Computed values

compound & space group & system & method & remark & result \\
\hline
CaAu$_{2}$GeS$_{4}$ & I222, #23 & - & PBEsol & doubtful: it relaxed to a cell whose proportions differ from the given one's by over 8% & lowest Γ-point phonon frequency excluding acoustic modes (imaginary reported as negative) 32.44 cm-1 \\
Y$_{2}$AuGa & P2$_{1}$/m, #11 & - & r2SCAN & - & elastic stiffness C46 -1.3 GPa \\
maricite-type AgMgVO$_{4}$ & - & Tb substituting for Ag, equilibrated with the crystal's decomposition phases & r²SCAN with HSE06 band edges & further charges may be stable & defect formation energy at mid-gap 2.72 eV \\
Cs$_{2}$Ag$_{2}$GeS$_{4}$ & Fddd, #70 & - & r²SCAN+rVV10 & - & distance to the convex hull 0.0 meV/atom; cohesive energy 3.52 eV atom⁻¹; ρ 4.42 g/cm³ \\
MnPt$_{2}$Te$_{6}$ & C2/m, #12 & - & r²SCAN+SOC & - & manganese orbital moment m$_{orb}$ for the [−0.59 0 1] spin direction 0.051 μB; m$_{orb}$(Mn) for M ∥ b 0.035 μB \\
Ca$_{3}$ScNi$_{8}$ & R3m, #160 & - & r2SCAN & - & unscreened plasma frequency 3.11 eV; √⟨v_F²⟩ 2.40 ×10⁵ m/s; ρ$_{0λ}$ product 13.5 ×10⁻¹⁶ Ω m²; minimum plasma energy ħω_p 3.10 eV; largest intraband plasma frequency 3.12 eV; product of bulk resistivity and mean free path (ρ$_{0λ}$) along the optimal axis 13.2 ×10⁻¹⁶ Ω m² \\
lanthanum diarsenide & P2$_{1}$/c, #14 & T = 300 K & r²SCAN+rVV10 & - & cubic-to-harmonic force ratio in percent at classical thermal displacements 19; four-phonon scattering as a percentage of all scattering of heat-carrying phonons 4; percentage of κ$_{lat}$ carried by phonon coherences 2 \\
ordered Mg$_{0.5}$Hg$_{0.5}$PbTe$_{2}$ & P2/m, #10 & - & PET-OMat-S (machine-learned potential) & - & bulk modulus B$_{0}$ 40 GPa \\
GdPdP & P6$_{3}$/mmc, #194 & - & HSE06 & - & theoretical energy band gap 0.0 eV \\
Sc2MgFeC & P4/mmm & - & r2SCAN & - & average Bader volume of Sc 12.6 Å3; average Bader volume of Mg 12.3 Å3; average Bader volume of Fe 23.6 Å3; average Bader volume of C 14.7 Å3 \\
CoCu$_{5}$ & P2/m, #10 & - & r2SCAN & - & atomic volume 12 Å³/atom \\
BaSrMgAsP & Cmc2$_{1}$, #36 & (010) facet, terminated by Ba over As, from the bulk band edges & r²SCAN+rVV10 & - & surface EA 1.8 eV \\